Computed values

formula	symmetry	method	remark	result
Ba7TiN6	Pbcn	r²SCAN	-	cell volume (56 atoms) 1253 Å³
MgHg2Hf3Ti3Ag3	Cmm2	MACE-MPA-0 (machine-learned potential)	-	cell volume 470.1 Å³; number of formula units Z 2; volume per atom 19.59 Å³
perovskite dysprosium chromite	-	r²SCAN+U	-	cell volume 218.2 Å³; number of atoms in the cell 20
rhombohedral CaSrF₄	R3̄m	PBEsol	-	cell volume (hexagonal axes) 263.6 Å³; number of formula units Z 3
tetragonal Ca₂LuTaO₆	P4/mmm	vdW-DF-cx	-	cell volume 137.3 Å³; number of formula units Z 1
orthorhombic ordered In₀.₅Ga₀.₅N	Pmc2₁	r²SCAN	-	cell volume 106.7 Å³; number of atoms in the cell 8
rhombohedral Tl₃BiSe₃	R3m	r²SCAN	-	cell volume (hexagonal axes, Z = 3) 673.1 Å³; volume per atom 32.05 Å³
Ir2AuZn4	Cmmm	r²SCAN+SOC	-	cell volume (Z = 2) 214.4 Å³
tetragonal diiron arsenide	-	PET-OMat-S (machine-learned potential)	-	cell volume 80.19 Å³; number of atoms in the cell 6; volume per atom 13.37 Å³
tetragonal AgGa₂Ge	P4/mmm	PBEsol+D3(BJ)	-	cell volume 67.57 Å³; number of formula units Z 1
rhombohedral ordered Hg₀.₇₅Zn₀.₂₅S	R3m	SevenNet-0 (machine-learned potential)	-	cell volume (hexagonal axes, 24 atoms) 606.8 Å³
orthorhombic Ni₇AgIn₄	Imm2	PBEsol	-	cell volume 338.7 Å³; number of atoms in the cell 24
HfTiN2	P-3m1	PBEsol	-	cell volume (12 atoms) 124.3 Å³; volume per atom 10.36 Å³
orthorhombic ordered Ba₀.₂₅Ca₀.₇₅O	Cmmm	r²SCAN	-	cell volume 252.0 Å³; number of atoms in the cell 16; volume per atom 15.75 Å³
rhombohedral Sr₂HfPbO₆	R3	r²SCAN	doubtful	cell volume (hexagonal axes, 30 atoms) 425.8 Å³; volume per atom 14.19 Å³
orthorhombic SrInSn	Pnma	PBE+D3(BJ)	-	cell volume 363.0 Å³; number of atoms in the cell 12
Hg2SeTe	P3m1	PET-OMat-S (machine-learned potential)	-	cell volume 135.6 Å³; number of atoms in the cell 4
tetragonal BeZn₃O₄	I4̄2m	r²SCAN+D3(BJ)	-	cell volume 163.2 Å³; number of formula units Z 2; volume per atom 10.20 Å³
orthorhombic SbB₃₁N₃₂	Imm2	HSE06+D3	-	cell volume 1180 Å³; number of formula units Z 2
rhombohedral CuSc₂O	R3m	r²SCAN+rVV10	-	cell volume (hexagonal axes) 173.0 Å³; number of atoms in the cell 12
rhombohedral AlBP₂	R3m	MACE-MPA-0 (machine-learned potential)	-	cell volume (hexagonal axes) 192.7 Å³; number of atoms in the cell 12
L21 Pd₂ZrIn	-	r²SCAN	-	cell volume (Z = 4) 285.0 Å³
V2NiRh	Cmcm	PBEsol	-	cell volume (Z = 4) 198.7 Å³; volume per atom 12.42 Å³
orthorhombic VWB₂	Amm2	r²SCAN	-	cell volume (8 atoms) 77.28 Å³